Calculated properties

TaNi2B2 [I4/mmm, No. 139], spin-orbit: if heavy by Eliashberg theory (on r²SCAN's linear response, with PBEsol's spin-orbit correction) => T_c from the isotropic Eliashberg equations using r2SCAN with any SOC correction applied 0.0 K, anisotropic Eliashberg Tc with the r2SCAN functional (incl. SOC correction, if any) 0.1 K, r2SCAN e-ph coupling parameter λ (incl. SOC correction, if any) 0.31, logarithmic average phonon frequency ω_log in r2SCAN, including any spin-orbit correction 27.0 meV, linear specific heat coefficient γ_el (r2SCAN, incl. any SOC correction) 7.34 mJ/(mol K²), electron–phonon coupling constant times mean square phonon energy (r2SCAN, including any spin–orbit correction) 461 meV²